According to r2SCAN, AlCaF5 (space group #11) has a unit cell volume (Z = 2) of 187.0 Å³. According to PBEsol, B1 YSe has a unit-cell volume of 184.4 Å³ and a number of formula units Z of 4. According to r2SCAN, Hf2SnAs3 (space group P-4m2) has a volume of the unit cell (Z = 1) of 120.7 Å³. According to r2SCAN+rVV10, MnLaC (space group #129) has a unit cell volume of 104.4 Å³ and a number of formula units Z of 2. According to PET-OMat-S (machine-learned potential), CoTbO3 (space group #62) has a cell volume (20 atoms) of 211.6 Å³. At the r2SCAN+rVV10 level, Ag2TeSeS2 (space group #9) shows a conventional cell volume of 563.8 Å³ and a number of formula units Z of 4. At the BEEF-vdW level, Pd12WV2 (space group #87) shows a volume of the conventional unit cell (30 atoms) of 456.5 Å³ and a volume per atom of 15.22 Å³. According to r2SCAN, Ir2MgAl (space group P4/mmm) has a volume of the conventional unit cell (Z = 1) of 56.02 Å³. At the PBEsol level, ordered PtPd3As0.5P0.5 (space group #8) shows a conventional cell volume (20 atoms) of 304.8 Å³. At the r2SCAN level, PtNiCa (space group #74) shows a cell volume V (Z = 4) of 201.4 Å³. According to r2SCAN, AgScSe2 (space group #19) has a cell volume V (Z = 4) of 358.0 Å³. According to r2SCAN, SrCaO2 (space group R-3m) has a conventional cell volume (hexagonal axes, 12 atoms) of 185.2 Å³.